{"formula": "Li4OBr2", "sg": "I4/mmm", "xc": "HSE06+BSE", "binding energy of the lowest direct exciton [eV]": 0.657, "energy of the lowest bright exciton [eV]": 5.612, "refractive index at 589 nm with excitons": 1.939}